r2SCAN run on FeNi9Pt2 (P4/mmm) finished: E_above_hull = 12 meV per atom, cohesive energy = 4.92 eV atom⁻¹, electronic DOS g(EF) = 0.93 per eV per atom, unenhanced Sommerfeld coefficient γ = 26.4 mJ/(mol K²), volumetric mass density = 11.68 g/cc, ΔEf with SOC = -0.096 eV atom⁻¹
r2SCAN run on AlPd₂Sc₂ (Immm) finished: E_above_hull = 47 meV per atom, cohesive energy = 4.82 eV atom⁻¹, electronic DOS g(EF) = 0.61 per eV per atom, unenhanced Sommerfeld coefficient γ = 7.15 mJ/(mol K²), volumetric mass density = 6.00 g/cc
r2SCAN run on ordered Sr₀.₅Ca₀.₅Si₂ (P-3m1) finished: E_above_hull = 16 meV per atom, cohesive energy = 4.17 eV atom⁻¹, electronic DOS g(EF) = 0.17 per eV per atom, unenhanced Sommerfeld coefficient γ = 1.17 mJ/(mol K²), volumetric mass density = 2.96 g/cc
PBEsol+DMFT run on VGeSb, (100) surface slab, approximately 7 Å thick, indexed in the ordered unit cell, with Ta on the outermost V sites finished: electronic specific-heat coefficient γ = 7.404 mJ/(mol K²)